1. Ag3InAl2Se6 in I-4, tetragonal, (103)-oriented surface, terminated by 3 Ag over Se, from the bulk band edges: HSE06 hybrid DFT surface ionization potential 6.08 eV